Simulation summary

Task: estimate the HSE06+SOC result for electrons in Sr5Bi2O2 (P4/mmm).
Answer: thermopower at 600 K for a doping level of 1e+18 cm⁻³ -431 μV K⁻¹, thermopower at 600 K for a doping level of 1e+19 cm⁻³ -239 μV K⁻¹ and thermopower at 600 K for a doping level of 1e+20 cm⁻³ -84 μV K⁻¹

Task: estimate the r2SCAN result for Ge3Hf4Mo (I4/mcm, no. 140).
Answer: N(E_F) 0.34 per eV per atom

Task: estimate the r2SCAN with HSE06 band edges result for lanthanum on the calcium site in Ca3Ga2P4 (C2/c, no. 15) (at (0.12, 0.37, 0.98), Wyckoff 8f, defect E_form minimized over allowed chemical potentials).
Answer: defect formation enthalpy with the Fermi energy at midgap 0.88 eV

Task: estimate the r2SCAN+U+rVV10 result for Br6Cs2MoNa (Fm-3m, no. 225).
Answer: conduction-band effective mass 0.83 mₑ